Calculated properties

| formula | space group | system | method | HSE06 hole DOS effective mass without spin-orbit coupling [mₑ] |
|---|---|---|---|---|
| Ra2HfO4 | I4/mmm | carriers: holes | HSE06 without spin-orbit coupling, at 300 K | 3.40 |